Simulation summary

[DFT-PBEsol] Rb₂K₂Mg₄BiSb₃ (No. 107): unit cell volume (24 atoms) = 787.3 Å³, volume per atom = 32.81 Å³
[PET-OMAD-S (machine-learned potential)] Ca₃AsSb (No. 221): unit cell volume (Z = 1) = 159.5 Å³
[DFT (r2SCAN)] Tl₃Fe₅O₉ (No. 2): unit cell volume = 225.8 Å³, number of atoms in the cell = 17
[r²SCAN+rVV10] LiCuO₂ (No. 15): unit cell volume (16 atoms) = 163.7 Å³
[SevenNet-0 (machine-learned potential)] SnWO₅ (No. 38): unit cell volume (14 atoms) = 204.7 Å³, volume per atom = 14.62 Å³
[DFT (r2SCAN)] RhIr₂Zn₈ (No. 71): unit cell volume = 310.6 Å³, number of atoms in the cell = 22
[DFT (LDA)] Cr₂SiO₄ (No. 70) (remark: it relaxed far from the starting structure): unit cell volume (56 atoms) = 570.1 Å³, volume per atom = 10.18 Å³
[BLYP+D3] Mg₄SnSiO₈ (No. 156): unit cell volume (14 atoms) = 164.5 Å³
[rVV10] L21 Rh₂MnGe: unit cell volume (16 atoms) = 227.7 Å³
[r²SCAN+U+rVV10] Cu₂FeI₄ (No. 121): unit cell volume (Z = 2) = 430.9 Å³, volume per atom = 30.78 Å³
[DFT (r2SCAN)] CuTcO4 (P-43m): unit cell volume (Z = 1) = 76.98 Å³
[DFT (r2SCAN)] YCo₃P₂ (No. 59): unit cell volume = 466.2 Å³, number of atoms in the cell = 36
[DFT-PBE] CaMn2Si2 (I4/mmm): unit cell volume (Z = 2) = 162.0 Å³, volume per atom = 16.20 Å³
[r²SCAN+rVV10] NaNbF₆ (No. 225): unit cell volume = 571.2 Å³, number of atoms in the cell = 32
[PET-MAD-S 1.6 (machine-learned potential)] CaLa₃Pt₂Si₂ (No. 6): unit cell volume = 202.5 Å³, number of atoms in the cell = 8
[DFT (r2SCAN)] Na₄SeO₅ (No. 79): unit cell volume = 243.2 Å³, number of atoms in the cell = 20
[r²SCAN+rVV10] CsK₂P (No. 225): unit cell volume (Z = 4) = 520.8 Å³
[DFT-PBEsol] Fe₂Pt₃Co₃ (No. 99): unit cell volume (Z = 1) = 100.1 Å³
[DFT (r2SCAN)] Rh3Sb2 (P-6m2): unit cell volume (10 atoms) = 192.8 Å³
[EAM (force field)] Ni (Im-3m): unit cell volume (2 atoms) = 21.93 Å³
[DFT (r2SCAN)] alpha-Mg₃Sb₂: unit cell volume = 130.9 Å³, number of atoms in the cell = 5
[r²SCAN+U] Co₃RuO₆ (No. 146): unit cell volume (hexagonal axes, Z = 3) = 297.3 Å³
[EAM (force field)] PtAg₃ (No. 47): unit cell volume (4 atoms) = 63.83 Å³
[DFT (r2SCAN)] SrSc2S4 (Pnma): unit cell volume (28 atoms) = 607.9 Å³
[DFT-PBE] TiC (No. 186): unit cell volume (Z = 4) = 95.37 Å³
[DFT (LDA)] Ta₃In (No. 123): unit cell volume (Z = 1) = 71.72 Å³
[DFT (r2SCAN)] LuAu₂Si₂ (No. 139): unit cell volume (10 atoms) = 179.6 Å³
[hybrid DFT (HSE06)] La5LuBi2O6 (Cm): unit cell volume = 608.9 Å³, number of atoms in the cell = 28, volume per atom = 21.75 Å³
[PET-OMat-S (machine-learned potential)] Pb₂SSe (No. 166): unit cell volume (hexagonal axes) = 342.2 Å³, number of formula units Z = 3
[DFT-PBEsol] Mg3CuO4 (Pm-3m): unit cell volume (8 atoms) = 74.00 Å³
[MACE-MPA-0 (machine-learned potential)] TiAgAl (No. 194): unit cell volume (Z = 2) = 99.77 Å³, volume per atom = 16.63 Å³
[DFT (r2SCAN)] Ba2PdMoTe4 (P21/m): unit cell volume (48 atoms) = 1625 Å³